Within r²SCAN+rVV10, Sr<sub>2</sub>SiS<sub>4</sub> [P2<sub>1</sub>] (temperature: 300) is found to have a largest principal value of the r2SCAN BTE lattice thermal conductivity tensor at room temperature of 0.77 W m-1 K-1, a directionally averaged lattice thermal conductivity κ<sub>l</sub> at room temperature for a monoisotopic composition (Peierls–Boltzmann equation, r2SCAN) of 0.67 W m-1 K-1, a four-phonon contribution to the total scattering rate of heat-carrying phonons at room temperature (BTE, r2SCAN) of 29.5 %, a r2SCAN BTE mean free path Λ<sub>50</sub> at 50% thermal conductivity accumulation at room temperature of 3.2 nm, a phononic thermal conductivity κ<sub>ph</sub> parallel to the crystallographic a axis at room temperature from the BTE at the r2SCAN level of 0.59 W m-1 K-1 and a lattice thermal conductivity along the b axis at room temperature (BTE, r2SCAN) of 0.77 W m-1 K-1.
HgCd3Se4 [I-42m] was studied in r²SCAN+rVV10, where its largest principal value of the r2SCAN BTE lattice thermal conductivity tensor at room temperature equals 1.10 W m-1 K-1.
Within r2SCAN, ZrSn3O8 [P2/m] (temperature: 300) is found to have a largest principal value of the r2SCAN BTE lattice thermal conductivity tensor at room temperature of 39.73 W m-1 K-1, a directionally averaged lattice thermal conductivity κ<sub>l</sub> at room temperature for a monoisotopic composition (Peierls–Boltzmann equation, r2SCAN) of 31.61 W m-1 K-1, a four-phonon contribution to the total scattering rate of heat-carrying phonons at room temperature (BTE, r2SCAN) of 3.0 %, a r2SCAN BTE mean free path Λ<sub>50</sub> at 50% thermal conductivity accumulation at room temperature of 66.4 nm, a phononic thermal conductivity κ<sub>ph</sub> parallel to the crystallographic a axis at room temperature from the BTE at the r2SCAN level of 24.82 W m-1 K-1 and a lattice thermal conductivity along the b axis at room temperature (BTE, r2SCAN) of 39.73 W m-1 K-1.
Within r2SCAN, CdAs<sub>2</sub> [I4<sub>1</sub>22] is found to have a largest principal value of the r2SCAN BTE lattice thermal conductivity tensor at room temperature of 4.97 W m-1 K-1 and an increase in κ<sub>L</sub> from natural abundance to isotopically pure at room temperature in r2SCAN of 0.7 %.